C26H16N6 (P-1, No. 2) | r2SCAN+rVV10 | 11 component of the elastic stiffness tensor in Voigt notation: 17.4 GPa | 12 component of the elastic stiffness tensor in Voigt notation: 11.6 GPa | 13 component of the elastic stiffness tensor in Voigt notation: 8.9 GPa | 22 component of the elastic stiffness tensor in Voigt notation: 15.3 GPa | 23 component of the elastic stiffness tensor in Voigt notation: 9.5 GPa | 33 component of the elastic stiffness tensor in Voigt notation: 22.2 GPa